DFT results

Q: What does r²SCAN+rVV10 give for Ta2Te3 (space group #12) (evaluated at temperature T = 300 K)?
A: The frequency below which heat is carried in 100 nm grains (50%) is 45 cm-1 and the frequency below which heat is carried in 100 nm grains (90%) is 120 cm-1.

Q: What does r2SCAN give for CaSi8Y3 (space group #115) (remark: metallic, and in good metals electrons carry most of the heat)?
A: The bulk over shear modulus is 2.39, the longitudinal sound speed is 5.85 km/s, the transverse sound speed is 3.03 km/s, the mean sound speed is 3.39 km/s, the Debye temperature is 374 K and the minimum lattice thermal conductivity is 0.91 W/(m K).

Task: estimate the r2SCAN result for NiSi2YZn (space group #119).
Answer: nearest neighbours (Si–Si) 2.36 Å, nearest neighbours (Ni–Si) 2.38 Å, nearest neighbours (Zn–Si) 2.38 Å and nearest neighbours (Y–Si) 3.03 Å

Task: estimate the r²SCAN with HSE06 band edges result for Cr3Si on Si(111), with segregated Zn (remark: this method failed its lab check).
Answer: electron barrier 0.35 eV and hole barrier 0.77 eV

Q: What does HSE12s give for Al2S2Se2Sr (space group #66)?
A: The volume is 25.4 Å³/atom.

Task: estimate the r²SCAN+rVV10 with HSE06 band edges result for a trigonal SnSe2(0001)/cubic Ar(111) junction.
Answer: valence offset (film less substrate) 4.72 eV and conduction offset (film less substrate) -4.42 eV

Task: estimate the r²SCAN+rVV10 result for BiCs2Mg2P (space group #99).
Answer: electron mass (in the ab plane) 0.31 m_e and electron mass (along c) 1.3 m_e

Q: What does r²SCAN+rVV10 give for a cubic Ag(100)/cubic FeSi(100) stack (remark: this method failed a lab check: work of separation)?
A: The work of separation is 2.25 J/m².

Task: estimate the PBEsol result for Fe2GeMg2Sn (space group #99).
Answer: volume 16.8 Å³/atom

Task: estimate the MACE-MPA-0 (machine-learned potential) result for CrN5Zr4 (space group #166).
Answer: shear modulus (Hill average) 117.8 GPa, Young's modulus (Hill average) 301.7 GPa, elastic constant C11 397.1 GPa, elastic constant C12 156.0 GPa, elastic constant C13 156.0 GPa and elastic constant C33 339.7 GPa

Task: estimate the r²SCAN+rVV10 result for a hexagonal Ti3Al(10-10)/hexagonal BeO(11-20) stack (remark: this method failed a lab check: work of separation).
Answer: work of separation 1.16 J/m²

Task: estimate the r2SCAN result for BiRuSe (space group #14).
Answer: elastic constant (C11) 213 GPa, elastic constant (C12) 69.3 GPa, elastic constant (C13) 64.4 GPa, elastic constant (C22) 250 GPa, elastic constant (C23) 56.9 GPa and elastic constant (C33) 218 GPa